compound & symmetry & method & result \\
\hline
Mn$_3$Ni$_3$Sn$_2$ & P4mm & PET-OMat-S (machine-learned potential) & conventional cell volume 110.6 Å³; number of formula units Z 1 \\
HfNH & R$\bar{3}$m & r2SCAN+rVV10 & conventional cell volume (hexagonal axes, Z = 6) 189.0 Å³ \\
Sr9MgSi10P20 & I-4 & r2SCAN+rVV10 & conventional cell volume (Z = 2) 1799 Å³; volume per atom 22.49 Å³ \\
InGaAlP3 & Pmm2 & GFN1-xTB (tight binding) & conventional cell volume 277.3 Å³; number of atoms in the cell 12 \\